DFT results

Crystal  Symmetry  Method  ρ [g/cm3]
CoFeTi4  P4/mmm, #123  r2SCAN  5.88